Computed values

Compound & Symmetry & Theory & Remark & Result \\
\hline
Ag$_{3}$ZnAl$_{6}$ & P$\bar{3}$m1, trigonal & DFT-r2SCAN & - & unit cell volume 162.2 Å³; number of atoms in the cell 10; volume per atom 16.22 Å³ \\
Sr$_{6}$FeTi$_{3}$O$_{14}$ & P4mm, tetragonal & r2SCAN+U & - & unit cell volume 307.9 Å³; number of formula units Z 1 \\
thorutite (thorium titanate) & - & DFT-PBEsol & - & unit cell volume (18 atoms) 228.5 Å³ \\
Cs$_{2}$IrF$_{6}$ (cesium hexafluoroiridate(IV)) & Fm$\bar{3}$m, cubic & DFT-PBEsol & - & unit cell volume (Z = 4) 723.6 Å³; volume per atom 20.10 Å³ \\
C10H8Br2Cl2N2Pd & P-1 & HSE06+D3(BJ) & - & unit cell volume 344.0 Å³; number of formula units Z 1; volume per atom 13.76 Å³ \\
ordered Cd$_{0.25}$Zn$_{0.75}$O & P$\bar{4}$m2, tetragonal & DFT-PBE & - & unit cell volume 107.5 Å³; number of atoms in the cell 8 \\
La$_{3}$Tl$_{2}$Zn & P$\bar{3}$m1, trigonal & DFT-PBEsol & - & unit cell volume 171.9 Å³; number of atoms in the cell 6 \\
Pd5InGe & P4/mmm & DFT-r2SCAN & - & unit cell volume (Z = 1) 112.8 Å³; volume per atom 16.11 Å³ \\
Ta$_{2}$PtAg$_{3}$ & R$\bar{3}$m, rhombohedral & EAM (force field) & - & unit cell volume (hexagonal axes, 18 atoms) 311.4 Å³ \\
BaCeAlS4 & P21/m & r2SCAN+rVV10 & - & unit cell volume (Z = 2) 354.5 Å³; volume per atom 25.32 Å³ \\
KTa$_{5}$O$_{13}$ & Pbcm, orthorhombic & DFT-r2SCAN & - & unit cell volume 1024 Å³; number of atoms in the cell 76 \\
TaNb & Pmm2, orthorhombic & DFT-PBEsol & - & unit cell volume 140.7 Å³; number of formula units Z 4; volume per atom 17.59 Å³ \\
NiIr$_{2}$Si$_{2}$ & C2/m, monoclinic & DFT-r2SCAN & - & unit cell volume (10 atoms) 134.0 Å³; volume per atom 13.40 Å³ \\
La$_{2}$Cu$_{2}$In & Immm, orthorhombic & DFT-PBEsol & - & unit cell volume (Z = 2) 228.3 Å³ \\
MgCd$_{3}$S$_{3}$Se & Cm, monoclinic & DFT-r2SCAN & - & unit cell volume 408.3 Å³; number of formula units Z 2 \\
HfO2 & P42/nmc & SevenNet-0 (machine-learned potential) & - & unit cell volume 67.67 Å³; number of formula units Z 2 \\
TiTaPtAl$_{3}$ & Amm2, orthorhombic & DFT (LDA) & - & unit cell volume 180.3 Å³; number of atoms in the cell 12 \\
Cd$_{2}$SiGeO$_{6}$ & R$\bar{3}$, rhombohedral & DFT-PBE & - & unit cell volume (hexagonal axes, 30 atoms) 308.4 Å³ \\
K$_{2}$Np$_{3}$O$_{8}$(TeO$_{3}$)$_{2}$ & P$\bar{1}$, triclinic & r2SCAN+U & - & unit cell volume (Z = 1) 354.7 Å³; volume per atom 16.89 Å³ \\
AsBr₃Ca₃ & No. 221 & r2SCAN+rVV10 & - & unit cell volume (Z = 1) 204.2 Å³ \\
Hg$_{2}$ZnSe$_{3}$ & P3m1, trigonal & PET-MAD-S 1.6 (machine-learned potential) & - & unit cell volume 163.8 Å³; number of formula units Z 1; volume per atom 27.30 Å³ \\
Cu(BF$_{4}$)F$_{2}$ & P2$_{1}$/c, monoclinic & r2SCAN+rVV10 & - & unit cell volume (32 atoms) 355.8 Å³ \\
BaPbS$_{2}$ & P2$_{1}$/c, monoclinic & DFT-r2SCAN & - & unit cell volume 499.8 Å³; number of atoms in the cell 16; volume per atom 31.24 Å³ \\
ordered Hg$_{0.8}$Zn$_{0.2}$S & I$\bar{4}$m2, tetragonal & optB88-vdW & - & unit cell volume (20 atoms) 507.4 Å³; volume per atom 25.37 Å³ \\
SrBr$_{2}$ (strontium bromide) & Pnma, orthorhombic & DFT-PBEsol & - & unit cell volume (12 atoms) 405.1 Å³ \\
HgCu2SbS4 & I-42m & N12 & - & unit cell volume (16 atoms) 345.1 Å³ \\
OsGa$_{2}$ & Fddd, orthorhombic & DFT-r2SCAN & - & unit cell volume 339.4 Å³; number of formula units Z 8 \\
Mn9Al & P21 & DFT-r2SCAN & - & unit cell volume 283.8 Å³; number of atoms in the cell 20 \\
Ta$_{2}$VS$_{2}$Se$_{4}$ & P3m1, trigonal & r2SCAN+rVV10 & doubtful: the cells may be in different spin or electronic states, so their differences needn't come from the stated change & unit cell volume (9 atoms) 193.3 Å³ \\
BaWSiN4 & I-4 & DFT-PBE & - & unit cell volume 256.5 Å³; number of atoms in the cell 14 \\
Ca$_{3}$LaGaSb$_{4}$ & Cc, monoclinic & DFT-r2SCAN & - & unit cell volume 4529 Å³; number of atoms in the cell 144 \\
PdLiIn$_{2}$ & Fm$\bar{3}$m, cubic & OFR2 & - & unit cell volume 276.6 Å³; number of atoms in the cell 16 \\